Calculated properties

[DFT-r2SCAN] Cu2AlBS4 (I-4) (remark: signs depend on the cell's orientation): piezoelectric strain coefficient (d14) = 1.7 pC/N, piezoelectric strain coefficient (d15) = -1.8 pC/N, piezoelectric strain coefficient (d31) = -2.1 pC/N, piezoelectric strain coefficient (d36) = -0.3 pC/N
[r2SCAN+rVV10 with HSE06 band edges] O1-nickel(IV) oxide (P-3m1, No. 164), fluorine atom occupying an oxygen lattice site, in equilibrium with the phases into which the crystal would decompose: formation energy with Fermi level at valence band top (charge +1) = -0.33 eV, formation energy with Fermi level at valence band top (charge 0) = 1.14 eV, formation energy with Fermi level at valence band top (charge -1) = 3.04 eV